DFT results

With DFT (r2SCAN), we obtain for Ag2Au9Ba in No. 166 a formation energy per atom of -0.23 eV/atom.
With r²SCAN+U, we obtain for CaMn2F6 in P42/mnm a formation energy per atom of -3.36 eV/atom.
With hybrid DFT (HSE06), we obtain for the Cs3PuO4(OH)2·3H2O(100) surface in No. 15 (half a plane of CsO termination above H, from the bulk band edges) a surface ionization potential of 6.10 eV.
Calculations on a MoSe2(0001) [P63/mmc]/PbSe(111) [Fm-3m] junction with r²SCAN+rVV10 with HSE06 band edges yield a valence band lineup (MoSe2 measured from PbSe) of -1.09 eV.
Calculations on stannite Cu2Se4SnZn (-2% biaxial strain in the (110) plane) with DFT (r2SCAN) yield a lowest optical-branch frequency at the BZ center (negative for an imaginary mode) of 55.98 cm^-1.
With DFT (r2SCAN), we obtain for AlBa2Pt6Si in No. 166 a total DOS at the Fermi energy calculated with SOC of 0.57 per eV per atom.
Calculations on O6PbTa2 in No. 12 with TASK yield a calculated band gap E_g of 3.97 eV.
With mBEEF, we obtain for CuInMgRh in No. 47 a cell volume per atom of 15.5 A^3/atom.